- 4H-SiC (P63mc): r2SCAN+rVV10 density-of-states mass of the electrons 0.76 mₑ, density-of-states mass of the holes 2.30 mₑ, electrons' least distance to the next band, among the states near their edge 0.11 eV, electron mass in the lightest direction 0.34 mₑ, electron mass in the heaviest direction 0.38 mₑ, distance from the electrons' edge to the other spin's 0.00 eV; vs expt.: electron mass 0.36 m_e (4H, conductivity)